First-principles data

crystal; symmetry; theory; unit cell volume (Z = 1) [Å³]
trigonal CdHg3Zn2O6; P3m1, #156; DFT-PBEsol; 180.3